Simulation summary

formula	symmetry	theory	remark	magnetic moment [μB/formula unit]
Cd1 Ni1 O2	Fd-3m	r2SCAN	other calculations of this phase find no net moment	2.0
CoAgAl2	P-3m1	GAM	another spin order may be lower	0.98
Ni5 O12 W2	P-31m	r²SCAN+U	-	0.00
Fe1 P4	C2221	r2SCAN	-	0.00
Ga2 Ge2 Ir2 Os1 Zn1	Pnn2	r2SCAN	-	0.00
Ir2 Mn5 Zn1	Amm2	LAK	another spin order may be lower	19.14
Al2 O7 Si2	P21/c	HSE06	-	0.00
O1 Ti1	P-62m	PBE	-	0.00
C2 Ge1 Mn4 Sc2 Si1	Amm2	LDA	another spin order may be lower	5.55
Ni1 O4 Sn1 Tl1	P-3m1	PBE+U	-	0.00
CoSeO4·H2O	C2/c	r²SCAN+U	-	0.00
Ce1 Ni4 Si1	Cmmm	r2SCAN	-	0.00
Ag3 K2 Pt1	R-3m	r2SCAN	-	0.00
Li3 N1	Pm-3m	r2SCAN	-	0.00
Br2 S2 Sn3	C2/m	r²SCAN+rVV10	-	0.00
Ag2 Ga2 S3 Te1	C2	HSE06	-	0.00
Co2 Mn3 Te6	R-3	TM	doubtful; another spin order may be lower	8.90
sursassite Mn2Al3Si3O11(OH)3	-	PBEsol	in its own antiferromagnetic order	0.00
Cr2 Ga3 O1 Ti3	P63/mcm	r2SCAN	-	0.00
Ni2 Pd1 Pt1	C2/m	LAK	another spin order may be lower	2.41
Ba1 Bi2 Mg2	P-3m1	r²SCANh	-	0.00
Ge1 O9 V3	P-1	r²SCAN+U	-	0.00
Li1 O1 Pu1 Te1	P4/nmm	r2SCAN	-	5.0
Pd1 W2	C2/m	r2SCAN	-	0.00
I3 Li1 V1	P63/mmc	r2SCAN	not the ground state	3.0
perovskite KMgF3	Pm-3m	r²SCAN0	-	0.00
Mn2 O5 S1	I41/amd	r²SCAN+U	-	0.00
NaNi4P3	P4/mmm	r2SCAN	-	0.00
Sr3Co3N5	P-1	r2SCAN	-	0.00
Al2 O3	C2/c	r2SCAN	-	0.00
TiAuGa	F-43m	r2SCAN	-	0.00
O3 Tl2 V1	P21/m	r²SCAN+U	the magnetic order is undecided	1.00